CaMgAu2 [R-3m], (11-20) surface, 11.6 Å film; mBEEF (remark: doubtful: it includes the strain energy of another functional's geometry); surface energy: 0.84 J/m2